Calculations on Au2Ca2In (No. 127) with r²SCAN yield a reflectance (450 nm) of 55 %, a reflectance (550 nm) of 58 %, a reflectance (633 nm) of 61 % and a reflectance (650 nm) of 61 %.
With r²SCAN, we obtain for Pt2CuSn (P4/mmm) a reflectance (450 nm) of 51 %, a reflectance (550 nm) of 55 %, a reflectance (633 nm) of 54 % and a reflectance (650 nm) of 54 %.
Calculations on GaLaYZn (No. 216) with r²SCAN yield a reflectance (450 nm) of 63 %, a reflectance (550 nm) of 58 %, a reflectance (633 nm) of 55 % and a reflectance (650 nm) of 56 %.
With r2SCAN+U, we obtain for Ba3Fe2O7 (No. 139) a reflectance (450 nm) of 27 %, a reflectance (550 nm) of 19 %, a reflectance (633 nm) of 16 % and a reflectance (650 nm) of 17 %.
Calculations on CrIrMnV (No. 216) with r²SCAN yield a reflectance (450 nm) of 56 %, a reflectance (550 nm) of 58 %, a reflectance (633 nm) of 58 % and a reflectance (650 nm) of 58 %.
With r²SCAN, we obtain for In2Ir2RhSnY3 (No. 38) a reflectance (450 nm) of 51 %, a reflectance (550 nm) of 47 %, a reflectance (633 nm) of 43 % and a reflectance (650 nm) of 46 %.
With r²SCAN, we obtain for Hf2MnSi2 (No. 127) a reflectance (450 nm) of 45 %, a reflectance (550 nm) of 46 %, a reflectance (633 nm) of 51 % and a reflectance (650 nm) of 51 %.
Calculations on La3RhAg2 (Cmmm) with r²SCAN yield a reflectance (450 nm) of 51 %, a reflectance (550 nm) of 53 %, a reflectance (633 nm) of 48 % and a reflectance (650 nm) of 48 %.
Calculations on LaPd4Si4Y (No. 123) with r²SCAN yield a reflectance (450 nm) of 40 %, a reflectance (550 nm) of 46 %, a reflectance (633 nm) of 56 % and a reflectance (650 nm) of 58 %.
With r²SCAN, we obtain for BaIn6 (No. 63) a reflectance (450 nm) of 68 %, a reflectance (550 nm) of 67 %, a reflectance (633 nm) of 66 % and a reflectance (650 nm) of 66 %.
Calculations on Cu6GeIn (No. 25) with r²SCAN yield a reflectance (450 nm) of 58 %, a reflectance (550 nm) of 49 %, a reflectance (633 nm) of 59 % and a reflectance (650 nm) of 65 %.
Calculations on Ni2Rh7Y3 (No. 166) with r²SCAN yield a reflectance (450 nm) of 61 %, a reflectance (550 nm) of 66 %, a reflectance (633 nm) of 68 % and a reflectance (650 nm) of 68 %.
With r²SCAN, we obtain for Al2Pd2Y (No. 139) a reflectance (450 nm) of 41 %, a reflectance (550 nm) of 71 %, a reflectance (633 nm) of 79 % and a reflectance (650 nm) of 80 %.
With r2SCAN+U, we obtain for LaCr3Ti4O12 (Im-3) a reflectance (450 nm) of 15 %, a reflectance (550 nm) of 20 %, a reflectance (633 nm) of 20 % and a reflectance (650 nm) of 19 %.
Calculations on Hf3Pt3Zn2 (P63/mcm) with r²SCAN yield a reflectance (450 nm) of 53 %, a reflectance (550 nm) of 56 %, a reflectance (633 nm) of 57 % and a reflectance (650 nm) of 58 %.
Calculations on SrNi2RuGa4 (R-3m) with r²SCAN yield a reflectance (450 nm) of 42 %, a reflectance (550 nm) of 50 %, a reflectance (633 nm) of 58 % and a reflectance (650 nm) of 59 %.
Calculations on Cu4Ga4Pd (No. 139) with r²SCAN yield a reflectance (450 nm) of 62 %, a reflectance (550 nm) of 68 %, a reflectance (633 nm) of 72 % and a reflectance (650 nm) of 73 %.
With r²SCAN, we obtain for HfMo14Ta (No. 65) a reflectance (450 nm) of 59 %, a reflectance (550 nm) of 59 %, a reflectance (633 nm) of 60 % and a reflectance (650 nm) of 61 %.
With r2SCAN+rVV10, we obtain for Cu2HgSnTe4 (I-42m) a reflectance (450 nm) of 34 %, a reflectance (550 nm) of 33 %, a reflectance (633 nm) of 34 % and a reflectance (650 nm) of 34 %.
With r²SCAN, we obtain for IrTi (No. 38) a reflectance (450 nm) of 53 %, a reflectance (550 nm) of 54 %, a reflectance (633 nm) of 54 % and a reflectance (650 nm) of 55 %.
With r²SCAN, we obtain for AgAl3Au4Ca2 (No. 115) a reflectance (450 nm) of 69 %, a reflectance (550 nm) of 76 %, a reflectance (633 nm) of 77 % and a reflectance (650 nm) of 77 %.
Calculations on AgAlZn3 (No. 8) with r²SCAN yield a reflectance (450 nm) of 75 %, a reflectance (550 nm) of 80 %, a reflectance (633 nm) of 81 % and a reflectance (650 nm) of 81 %.
With r²SCAN, we obtain for TaPt6Al (P4/mmm) a reflectance (450 nm) of 61 %, a reflectance (550 nm) of 58 %, a reflectance (633 nm) of 57 % and a reflectance (650 nm) of 57 %.
Calculations on ScZrAl4 (F-43m) with r²SCAN yield a reflectance (450 nm) of 58 %, a reflectance (550 nm) of 62 %, a reflectance (633 nm) of 62 % and a reflectance (650 nm) of 61 %.
Calculations on Hf2Zn (No. 140) with r²SCAN yield a reflectance (450 nm) of 57 %, a reflectance (550 nm) of 57 %, a reflectance (633 nm) of 56 % and a reflectance (650 nm) of 57 %.
Calculations on La6Ge2AsSe3 (C2/m) with r2SCAN+rVV10 yield a reflectance (450 nm) of 32 %, a reflectance (550 nm) of 28 %, a reflectance (633 nm) of 29 % and a reflectance (650 nm) of 29 %.
Calculations on CTe3Ti3 (No. 11) with r2SCAN+rVV10 yield a reflectance (450 nm) of 40 %, a reflectance (550 nm) of 40 %, a reflectance (633 nm) of 44 % and a reflectance (650 nm) of 44 %.